Computed values

[strained cells' levels (r2SCAN, without spin-orbit coupling)] Cu2In2SiS6 (space group C2), temperature: 600, bands: hse06, carriers: holes, doping: 19: deformation potential E_def of the valence band = 1.0 eV
[strained cells' levels (r2SCAN, without spin-orbit coupling)] Zn2PBr (space group I-42d, #122): deformation potential E_def of the valence band = 2.2 eV
[strained cells' levels (r2SCAN, without spin-orbit coupling)] Bi4Te3S3 (space group R3m, #160): deformation potential E_def of the valence band = 3.4 eV
[strained cells' levels (r2SCAN, without spin-orbit coupling)] lead sulfide (Pb8S11) (space group C2, #5), temperature: 300, bands: hse06, carriers: holes, doping: 19: deformation potential E_def of the valence band = 2.9 eV